Calculated properties

trigonal AlBiTeO6 (space group P-31c), electron transport
functional: r2SCAN+SOC
maximum PF/τ at 300 K with a Seebeck coefficient of at least 100 μV/K in magnitude: 2.8 ×10¹⁰ W/(m K² s)
maximum PF/τ at 600 K with a Seebeck coefficient of at least 100 μV/K in magnitude: 17 ×10¹⁰ W/(m K² s)